Computed values

GGA-PBEsol predicts that the (11-20) facet of AgCl (silver chloride) (space group R3m) (8.4 Å slab) has a surface electron affinity χ of 4.71 eV. As measured, AgCl (Fm-3m) has a surface electron affinity of 3 eV.
r2SCAN+U+rVV10 gives MoRb2I5Br (space group Fmm2) a magnitude of the Mo spin magnetic moment with spin-orbit coupling of 2.17 μ_B.